| formula | symmetry | case | functional | remark | result |
|---|---|---|---|---|---|
| Y2Cs2S3Te | P3m1, No. 156 | - | PBEsol | - | hole mass (harmonic mean over directions) 0.439 m_e; shear modulus (Hill average) 24.10 GPa; Young's modulus (Hill average) 60.45 GPa; elastic constant C11 71.28 GPa; elastic constant C12 24.82 GPa |
| TiZrBa2O6 | Fm-3m, No. 225 | (210) facet, top layer half a plane of Ba2O2, then ZrTiO4, from the bulk band edges | HSE06 | - | surface electron affinity 2.0 eV |
| Li4GeO4 | Cmcm, No. 63 | oxygen vacancy (V_O), 8f (0, 0.2, 0.51), growth conditions giving the lowest defect formation energy | r2SCAN with HSE06 band edges | further charges may be stable | formation energy with Fermi level in mid gap 1.05 eV |
| zincblende ZnS | - | aluminum–chlorine complex (Al_Zn–Cl_S) | r²SCAN | Al_Zn–Cl_S(+2) is lower with its parts further apart | binding energy (positive if they attract) (Al_Zn(+1) + Cl_S(+1) → Al_Zn–Cl_S(+2)) -0.64 eV |